1. SnMnFe2 (space group Cmcm, No. 63), double counting: fixed, bands: r2scan, kelvin: 600: r2SCAN+DMFT at 600 K with a fixed double counting magnetic ions' share of the states at the poorer edge of the gap by DMFT, taken as 0 if there is no gap or a wide band sets it 0.00 %, mean lasting moment of the Mn atoms by DMFT 2.93 μB